DFT results

Sc₅Ru₄Hg (P4/mmm); r²SCAN; avg. Im ε_inter for λ from 800 to 2500 nm: 18
Mn7C3 (Pnma); r²SCAN; avg. Im ε_inter for λ from 800 to 2500 nm: 34
Hf2NiPdCu2Ga2 (P-4m2); r²SCAN; avg. Im ε_inter for λ from 800 to 2500 nm: 27
AlB2-type hafnium diboride (P6/mmm); r²SCAN; avg. Im ε_inter for λ from 800 to 2500 nm: 23
ScZrGe₂ (Amm2); r²SCAN; avg. Im ε_inter for λ from 800 to 2500 nm: 25
Hf4AsTe5 (C2/m); r²SCAN+rVV10; avg. Im ε_inter for λ from 800 to 2500 nm: 12
Cu₂AgAu₉ (P4/mmm); r²SCAN; avg. Im ε_inter for λ from 800 to 2500 nm: 14
ScZr (Cmcm); r²SCAN; avg. Im ε_inter for λ from 800 to 2500 nm: 29
Rh₂Ga₅ (C2/c); r²SCAN; avg. Im ε_inter for λ from 800 to 2500 nm: 27